Calculated properties

DFT-r2SCAN gives CdZnAs2 [Pca21, no. 29] a magnetic moment of 0.00 μB/formula unit.
r2SCAN+rVV10 predicts that Ru2Pd3Sb5 [I4/mmm, no. 139] has a magnetic moment of 0.00 μB per formula unit.
DFT-r2SCAN predicts that Hf2TcIn [P4/mmm, no. 123] has a magnetic moment per formula unit of 0.00 μB.
DFT-r2SCAN predicts that ScGa3 [Pmmn, no. 59] has a magnetic moment of 0.00 μB per formula unit.